| Formula | Symmetry | Theory | Electrons outside the atoms per formula unit |
|---|---|---|---|
| orthorhombic Sr₆InSi₂ | Immm | r²SCAN | 0.64 |
| Na4Ag | I41/a | r²SCAN | 0.51 |
| monoclinic Y₃FeSe | P2₁/m | r²SCAN | 0.18 |
| monoclinic Sc₈C₂N₃ | C2/m | r²SCAN | 1.94 |
| tetragonal BaCaAs | I4/mmm | r²SCAN+rVV10 | 0.32 |
| cubic Tm₆Mn₂₃ | Fm-3m | r²SCAN | 0.04 |
| Sc4AsO2 | Cccm | r²SCAN | 0.23 |
| tetragonal YSc₅Mg₄ | P4/mmm | r²SCAN | 0.20 |